Computed values

ZrNi$_{3}$Si$_{2}$ (zirconium nickel silicide) (space group C2/m) / r2SCAN meta-GGA / elastic constant C$_{11}$: 333 GPa / elastic constant C$_{12}$: 126 GPa / elastic constant C$_{13}$: 142 GPa / elastic constant C$_{22}$: 305 GPa / elastic constant C$_{23}$: 147 GPa / elastic constant C$_{33}$: 263 GPa
Y$_{0.667}$Sc$_{5.333}$WO$_{12}$ (space group R-3), random solid solution / r2SCAN meta-GGA / mean nearest-neighbor Y–O bond distance: 2.25 Å / mean nearest-neighbor Sc–O bond distance: 2.13 Å
Ba$_{3}$CaIrO$_{6}$ (barium calcium iridium oxide) (space group R-3c) / r2SCAN meta-GGA / bulk modulus B$_{0}$: 104 GPa
Zn2BrCl3 (space group Pmm2) / r2SCAN+rVV10 / energy above the convex hull: 4 meV atom⁻¹ / atomisation energy per atom: 2.78 eV atom⁻¹ / crystal density: 3.56 g/cm3
Pt$_{3}$Sb$_{2}$ (platinum antimonide) (space group Ibam), (010) face / the study of adsorption in HSE06+D4 (starting from r2SCAN's structures) / H* adsorption energy ΔE$_{ads}$ (hybrid DFT, HSE06+D4): -0.29 eV / adsorption energy E$_{ads}$ of CO calculated using HSE06 with the D4 dispersion correction: -1.08 eV / hydrogen adsorption energy minus CO adsorption energy from HSE06 with the D4 dispersion correction: 0.79 eV
Ba2InGeSe5 (space group Cmc21) / r2SCAN+rVV10 / density of states at the Fermi level: 0.24 per eV per atom
RbTlS$_{2}$O$_{8}$ (space group R32) / vdW-DF3-opt2 / computed width of the largest electronic gap close to E$_{F}$: 3.988 eV / computed energy gap between occupied and unoccupied states: 1.968 eV
CdZnSeTe (space group R3m) / HSE06 hybrid DFT / E$_{form}$: -0.63 eV atom⁻¹